According to r2SCAN + spin-orbit coupling, holes in In2CdGeN4 in I-42m, no. 121 (remark: The undoped crystal's own electrons and holes change the coefficient by 10 μV/K or more up to 10¹⁹ per cm³ at 600 K and up to 10²⁰ at 900 K, and the second set's often at heavier doping and lower temperature too. Those values, of which some even have their sign reversed, hang on the gap, and on giving electrons and holes the same relaxation time. r2SCAN usually makes a gap too narrow. HSE06 gives these bands a gap of 1.16 eV) has a highest power factor over relaxation time (300 K) of 42 ×10¹⁰ W/(m K² s), a highest power factor over relaxation time (600 K) of 68 ×10¹⁰ W/(m K² s) and a highest power factor over relaxation time (900 K) of 76 ×10¹⁰ W/(m K² s).
At the r2SCAN + spin-orbit coupling level, electrons in Ag2BeGeSe4 in I-4 shows a highest power factor over relaxation time (with a coefficient of at least 100 microvolt per K, 300 K) of 1.5 ×10¹⁰ W/(m K² s) and a highest power factor over relaxation time (with a coefficient of at least 100 microvolt per K, 600 K) of 13 ×10¹⁰ W/(m K² s).
According to HSE06 + spin-orbit coupling, electrons in VInCa2O6 in P21/c, no. 14 has a highest power factor over relaxation time (300 K) of 9.1 ×10¹⁰ W/(m K² s), a highest power factor over relaxation time (600 K) of 17 ×10¹⁰ W/(m K² s) and a highest power factor over relaxation time (900 K) of 18 ×10¹⁰ W/(m K² s).
At the r2SCAN + spin-orbit coupling level, electrons in zinc-blende HgSe in F-43m (remark: The undoped crystal's own electrons and holes change the coefficient by 10 μV/K or more up to 10¹⁸ per cm³ at 300 K, up to 10¹⁹ at 600 K and up to 10¹⁹ at 900 K, and the second set's often at heavier doping and lower temperature too. Those values hang on the overlap, and on giving electrons and holes the same relaxation time. r2SCAN can close a real gap. HSE06 gives these bands no gap) shows a highest power factor over relaxation time (300 K) of 1.2 ×10¹⁰ W/(m K² s), a highest power factor over relaxation time (600 K) of 3.1 ×10¹⁰ W/(m K² s) and a highest power factor over relaxation time (900 K) of 5.8 ×10¹⁰ W/(m K² s).
At the HSE06 + spin-orbit coupling level, electrons in Li4BH10N3 in I213, no. 199 shows a highest power factor over relaxation time (300 K) of 3.2 ×10¹⁰ W/(m K² s), a highest power factor over relaxation time (600 K) of 8.6 ×10¹⁰ W/(m K² s) and a highest power factor over relaxation time (900 K) of 14 ×10¹⁰ W/(m K² s).
At the r2SCAN + spin-orbit coupling level, electrons in ordered Mg0.5Hg0.5Te in I-42d, no. 122 shows a highest power factor over relaxation time (with a coefficient of at least 100 microvolt per K, 600 K) of 3.6 ×10¹⁰ W/(m K² s) and a highest power factor over relaxation time (with a coefficient of at least 100 microvolt per K, 900 K) of 7.0 ×10¹⁰ W/(m K² s).
According to HSE06 + spin-orbit coupling, electrons in trisodium antimonate in P2/c, no. 13 has a highest power factor over relaxation time (300 K) of 2.6 ×10¹⁰ W/(m K² s), a highest power factor over relaxation time (600 K) of 7.2 ×10¹⁰ W/(m K² s) and a highest power factor over relaxation time (900 K) of 13 ×10¹⁰ W/(m K² s).
At the HSE06 + spin-orbit coupling level, electrons in calcium scandium oxide in Cmcm, no. 63 shows a highest power factor over relaxation time (300 K) of 4.5 ×10¹⁰ W/(m K² s), a highest power factor over relaxation time (600 K) of 12 ×10¹⁰ W/(m K² s) and a highest power factor over relaxation time (900 K) of 23 ×10¹⁰ W/(m K² s).
At the r2SCAN + spin-orbit coupling level, electrons in Ag3PO4 in C2/c (remark: The undoped crystal's own electrons and holes change the coefficient by 10 μV/K or more up to 10¹⁸ per cm³ at 900 K, and the second set's often at heavier doping and lower temperature too. Those values hang on the gap, and on giving electrons and holes the same relaxation time. r2SCAN usually makes a gap too narrow. HSE06 gives these bands a gap of 1.76 eV) shows a highest power factor over relaxation time (300 K) of 3.5 ×10¹⁰ W/(m K² s), a highest power factor over relaxation time (600 K) of 9.5 ×10¹⁰ W/(m K² s) and a highest power factor over relaxation time (900 K) of 17 ×10¹⁰ W/(m K² s).
At the r2SCAN + spin-orbit coupling level, electrons in BaMg2Si2O7 in C2/c shows a highest power factor over relaxation time (300 K) of 2.7 ×10¹⁰ W/(m K² s), a highest power factor over relaxation time (600 K) of 7.7 ×10¹⁰ W/(m K² s) and a highest power factor over relaxation time (900 K) of 14 ×10¹⁰ W/(m K² s).
At the HSE06 + spin-orbit coupling level, electrons in Ga2Cu2SeS3 in C2, no. 5 shows a highest power factor over relaxation time (300 K) of 1.7 ×10¹⁰ W/(m K² s), a highest power factor over relaxation time (600 K) of 4.5 ×10¹⁰ W/(m K² s) and a highest power factor over relaxation time (900 K) of 8.0 ×10¹⁰ W/(m K² s).
According to r2SCAN + spin-orbit coupling, holes in TiMg4N4 in P-1, no. 2 has a highest power factor over relaxation time (300 K) of 12 ×10¹⁰ W/(m K² s), a highest power factor over relaxation time (600 K) of 18 ×10¹⁰ W/(m K² s) and a highest power factor over relaxation time (900 K) of 21 ×10¹⁰ W/(m K² s).
At the r2SCAN + spin-orbit coupling level, electrons in SnSr3Te4 in P4/mmm, no. 123 (remark: The undoped crystal's own electrons and holes change the coefficient by 10 μV/K or more up to 10¹⁸ per cm³ at 900 K, and the second set's often at heavier doping and lower temperature too. Those values hang on the gap, and on giving electrons and holes the same relaxation time. r2SCAN usually makes a gap too narrow. HSE06 gives these bands a gap of 1.06 eV) shows a highest power factor over relaxation time (with a coefficient of at least 100 microvolt per K, 300 K) of 8.1 ×10¹⁰ W/(m K² s) and a highest power factor over relaxation time (with a coefficient of at least 100 microvolt per K, 600 K) of 51 ×10¹⁰ W/(m K² s).
According to r2SCAN + spin-orbit coupling, holes in GaScBa2O5 in Imma, no. 74 has a highest power factor over relaxation time (300 K) of 10 ×10¹⁰ W/(m K² s), a highest power factor over relaxation time (600 K) of 24 ×10¹⁰ W/(m K² s) and a highest power factor over relaxation time (900 K) of 31 ×10¹⁰ W/(m K² s).
At the HSE06 + spin-orbit coupling level, holes in C3H8CaNO7P in P21 (remark: The holes are so heavy that they may hop rather than move in bands, which the calculation assumes) shows a highest power factor over relaxation time (300 K) of 6.7 ×10¹⁰ W/(m K² s), a highest power factor over relaxation time (600 K) of 5.8 ×10¹⁰ W/(m K² s) and a highest power factor over relaxation time (900 K) of 5.2 ×10¹⁰ W/(m K² s).
According to r2SCAN + spin-orbit coupling, holes in TiGeTe6 in C2/m (remark: The undoped crystal's own electrons and holes change the coefficient by 10 μV/K or more up to 10¹⁹ per cm³ at 600 K and up to 10²⁰ at 900 K, and the second set's often at heavier doping and lower temperature too. Those values, of which some even have their sign reversed, hang on the gap, and on giving electrons and holes the same relaxation time. r2SCAN usually makes a gap too narrow. HSE06 gives these bands a gap of 0.48 eV) has a highest power factor over relaxation time (300 K) of 14 ×10¹⁰ W/(m K² s), a highest power factor over relaxation time (600 K) of 22 ×10¹⁰ W/(m K² s) and a highest power factor over relaxation time (900 K) of 23 ×10¹⁰ W/(m K² s).
At the HSE06 + spin-orbit coupling level, electrons in CrMg2CaN4 in Pmn21, no. 31 shows a highest power factor over relaxation time (300 K) of 18 ×10¹⁰ W/(m K² s), a highest power factor over relaxation time (600 K) of 34 ×10¹⁰ W/(m K² s) and a highest power factor over relaxation time (900 K) of 41 ×10¹⁰ W/(m K² s).
According to r2SCAN + spin-orbit coupling, electrons in GaInZnTe4 in I-4, no. 82 has a highest power factor over relaxation time (with a coefficient of at least 100 microvolt per K, 300 K) of 8.5 ×10¹⁰ W/(m K² s) and a highest power factor over relaxation time (with a coefficient of at least 100 microvolt per K, 600 K) of 31 ×10¹⁰ W/(m K² s).
According to HSE06 + spin-orbit coupling, electrons in HgCdTeS in R3m has a highest power factor over relaxation time (with a coefficient of at least 100 microvolt per K, 900 K) of 4.5 ×10¹⁰ W/(m K² s).
According to r2SCAN + spin-orbit coupling, electrons in GaMg2SbN4 in Pmn21, no. 31 has a highest power factor over relaxation time (300 K) of 1.8 ×10¹⁰ W/(m K² s), a highest power factor over relaxation time (600 K) of 4.9 ×10¹⁰ W/(m K² s) and a highest power factor over relaxation time (900 K) of 8.9 ×10¹⁰ W/(m K² s).
At the HSE06 + spin-orbit coupling level, electrons in Al3AsTe3 in Cm, no. 8 shows a highest power factor over relaxation time (with a coefficient of at least 100 microvolt per K, 300 K) of 10 ×10¹⁰ W/(m K² s).
At the HSE06 + spin-orbit coupling level, holes in AgNO2 in Imm2 shows a highest power factor over relaxation time (300 K) of 16 ×10¹⁰ W/(m K² s), a highest power factor over relaxation time (600 K) of 46 ×10¹⁰ W/(m K² s) and a highest power factor over relaxation time (900 K) of 72 ×10¹⁰ W/(m K² s).
At the r2SCAN + spin-orbit coupling level, electrons in sodium trichloride in Pnma, no. 62 shows a highest power factor over relaxation time (300 K) of 15 ×10¹⁰ W/(m K² s), a highest power factor over relaxation time (600 K) of 16 ×10¹⁰ W/(m K² s) and a highest power factor over relaxation time (900 K) of 14 ×10¹⁰ W/(m K² s).
At the r2SCAN + spin-orbit coupling level, electrons in PbZr3O8 in I-42m shows a highest power factor over relaxation time (300 K) of 3.7 ×10¹⁰ W/(m K² s), a highest power factor over relaxation time (600 K) of 10 ×10¹⁰ W/(m K² s) and a highest power factor over relaxation time (900 K) of 19 ×10¹⁰ W/(m K² s).
According to r2SCAN + spin-orbit coupling, holes in Bi2LuO4I in P4/mmm, no. 123 has a highest power factor over relaxation time (300 K) of 18 ×10¹⁰ W/(m K² s), a highest power factor over relaxation time (600 K) of 34 ×10¹⁰ W/(m K² s) and a highest power factor over relaxation time (900 K) of 50 ×10¹⁰ W/(m K² s).
According to r2SCAN + spin-orbit coupling, holes in Ruddlesden-Popper ZrSr2O4 has a highest power factor over relaxation time (300 K) of 15 ×10¹⁰ W/(m K² s), a highest power factor over relaxation time (600 K) of 32 ×10¹⁰ W/(m K² s) and a highest power factor over relaxation time (900 K) of 40 ×10¹⁰ W/(m K² s).
According to HSE06 + spin-orbit coupling, holes in NaRbS in P4/nmm, no. 129 has a highest power factor over relaxation time (300 K) of 8.7 ×10¹⁰ W/(m K² s), a highest power factor over relaxation time (600 K) of 24 ×10¹⁰ W/(m K² s) and a highest power factor over relaxation time (900 K) of 34 ×10¹⁰ W/(m K² s).
According to HSE06 + spin-orbit coupling, electrons in zinc tetraphosphide in P41212, no. 92 has a highest power factor over relaxation time (300 K) of 11 ×10¹⁰ W/(m K² s), a highest power factor over relaxation time (600 K) of 35 ×10¹⁰ W/(m K² s) and a highest power factor over relaxation time (900 K) of 60 ×10¹⁰ W/(m K² s).
At the r2SCAN + spin-orbit coupling level, electrons in SmCsO2 in P63/mmc, no. 194 shows a highest power factor over relaxation time (300 K) of 11 ×10¹⁰ W/(m K² s), a highest power factor over relaxation time (600 K) of 32 ×10¹⁰ W/(m K² s) and a highest power factor over relaxation time (900 K) of 56 ×10¹⁰ W/(m K² s).
At the HSE06 + spin-orbit coupling level, holes in SnAuMgLi in F-43m, no. 216 shows a highest power factor over relaxation time (300 K) of 0.0058 ×10¹⁰ W/(m K² s), a highest power factor over relaxation time (600 K) of 0.099 ×10¹⁰ W/(m K² s) and a highest power factor over relaxation time (900 K) of 0.51 ×10¹⁰ W/(m K² s).
At the r2SCAN + spin-orbit coupling level, electrons in HfMgN2 in Pnma, no. 62 shows a highest power factor over relaxation time (300 K) of 6.9 ×10¹⁰ W/(m K² s), a highest power factor over relaxation time (600 K) of 17 ×10¹⁰ W/(m K² s) and a highest power factor over relaxation time (900 K) of 29 ×10¹⁰ W/(m K² s).
According to HSE06 + spin-orbit coupling, electrons in Sr2SiS4 in P21/m, no. 11 has a highest power factor over relaxation time (300 K) of 4.4 ×10¹⁰ W/(m K² s), a highest power factor over relaxation time (600 K) of 13 ×10¹⁰ W/(m K² s) and a highest power factor over relaxation time (900 K) of 27 ×10¹⁰ W/(m K² s).